Ag$_2$In$_4$Sn (space group Cm, no. 8) by r2SCAN => average QTAIM atomic volume of Ag 22.5 Å^3, average QTAIM atomic volume of In 25.5 Å^3, average QTAIM atomic volume of Sn 28.9 Å^3
LuB$_{12}$H$_{12}$ (space group C2/c, no. 15) by r2SCAN => average QTAIM atomic volume of Lu 18.6 Å^3, average QTAIM atomic volume of B 6.7 Å^3, average QTAIM atomic volume of H 10.6 Å^3
La4GeTeS2 (space group P2/m) by r2SCAN+rVV10 => average QTAIM atomic volume of La 23.6 Å^3, average QTAIM atomic volume of Ge 36.2 Å^3, average QTAIM atomic volume of Te 39.7 Å^3, average QTAIM atomic volume of S 29.9 Å^3
Co$_2$Fe$_3$Cr(PO$_4$)$_6$ (space group R3, no. 146) by r2SCAN+U => average QTAIM atomic volume of Co 10.5 Å^3, average QTAIM atomic volume of Fe 7.4 Å^3, average QTAIM atomic volume of Cr 6.7 Å^3, average QTAIM atomic volume of P 2.8 Å^3, average QTAIM atomic volume of O 14.9 Å^3
C$_4$H$_6$F$_4$Li$_2$N$_2$O$_{11}$S$_4$ (space group P$\bar{1}$, no. 2) by r2SCAN+rVV10 => average QTAIM atomic volume of Li 3.1 Å^3, average QTAIM atomic volume of C 7.5 Å^3, average QTAIM atomic volume of N 15.8 Å^3, average QTAIM atomic volume of H 6.2 Å^3, average QTAIM atomic volume of S 4.0 Å^3, average QTAIM atomic volume of O 17.2 Å^3
K$_3$LiCu$_2$F$_9$ (space group P$\bar{3}$m1, no. 164) by r2SCAN => average QTAIM atomic volume of K 16.8 Å^3, average QTAIM atomic volume of Li 3.0 Å^3, average QTAIM atomic volume of Cu 7.6 Å^3, average QTAIM atomic volume of F 13.1 Å^3
MnCuAl (space group P4/nmm, no. 129) by r2SCAN => average QTAIM atomic volume of Mn 14.5 Å^3, average QTAIM atomic volume of Cu 14.7 Å^3, average QTAIM atomic volume of Al 10.1 Å^3
ScRuAl4 (space group Pmma) by r2SCAN => average QTAIM atomic volume of Sc 12.6 Å^3, average QTAIM atomic volume of Ru 37.2 Å^3, average QTAIM atomic volume of Al 13.2 Å^3
Ta$_3$Nb (space group Fm$\bar{3}$m, no. 225) by r2SCAN => average QTAIM atomic volume of Ta 18.5 Å^3, average QTAIM atomic volume of Nb 16.7 Å^3
Sr$_3$VSi$_2$O$_8$ (space group P$\bar{3}$m1, no. 164) by r2SCAN+U => average QTAIM atomic volume of Sr 16.3 Å^3, average QTAIM atomic volume of V 9.5 Å^3, average QTAIM atomic volume of Si 2.7 Å^3, average QTAIM atomic volume of O 14.6 Å^3
SrMn$_4$Sb$_{12}$ (space group Im$\bar{3}$, no. 204) by r2SCAN => average QTAIM atomic volume of Sr 20.7 Å^3, average QTAIM atomic volume of Mn 14.1 Å^3, average QTAIM atomic volume of Sb 30.8 Å^3
ZrPd$_{12}$In$_3$ (space group P4/mmm, no. 123) by r2SCAN => average QTAIM atomic volume of Zr 12.3 Å^3, average QTAIM atomic volume of Pd 16.6 Å^3, average QTAIM atomic volume of In 14.7 Å^3
alpha-lanthanum(III) sulfide by r2SCAN+rVV10 => average QTAIM atomic volume of La 20.7 Å^3, average QTAIM atomic volume of S 27.8 Å^3
Tl$_2$Ba$_2$AgO$_6$ (space group C2/m, no. 12) by r2SCAN => average QTAIM atomic volume of Tl 21.1 Å^3, average QTAIM atomic volume of Ag 13.6 Å^3, average QTAIM atomic volume of Ba 23.7 Å^3, average QTAIM atomic volume of O 14.7 Å^3
Bi4V2O11 (space group P2/c) by r2SCAN => average QTAIM atomic volume of Bi 18.2 Å^3, average QTAIM atomic volume of V 7.4 Å^3, average QTAIM atomic volume of O 14.4 Å^3
RhPtZn$_6$ (space group Fmmm, no. 69) by r2SCAN => average QTAIM atomic volume of Rh 16.9 Å^3, average QTAIM atomic volume of Pt 19.4 Å^3, average QTAIM atomic volume of Zn 12.5 Å^3